Formula, Space group, System, Theory, Remark, Result
tetragonal germanium oxide, -, Ge_i, r2SCAN with HSE06 band edges, further charges may be stable, transition level above valence band (+4/+2) 2.46 eV; transition level below conduction band (+4/+2) 1.28 eV; transition level above valence band (+2/+1) 3.65 eV; transition level below conduction band (+2/+1) 0.09 eV; transition level above valence band (+1/0) 3.71 eV; transition level below conduction band (+1/0) 0.02 eV
ordered CuAlTe1.5S0.5, C2, N_S, r2SCAN+rVV10 with HSE06 band edges, -, transition level above valence band (0/-1) 0.06 eV; transition level below conduction band (0/-1) 2.00 eV